DFT results

## Heusler LiNi2Ge
r2SCAN results
shear modulus: 44.7 GPa
Young's modulus: 122 GPa
Poisson's ratio (μ): 0.36
density: 7.38 g/cm^3
incompressibility K: 148 GPa
universal elastic anisotropy (AU): 13

## tetragonal Rb4TlCl5 (I4/m, tetragonal)
r2SCAN+rVV10 results
shear modulus: 8.3 GPa
Young's modulus: 21.9 GPa
Poisson's ratio (μ): 0.32
density: 3.49 g/cm^3
incompressibility K: 19.8 GPa
universal elastic anisotropy (AU): 4.6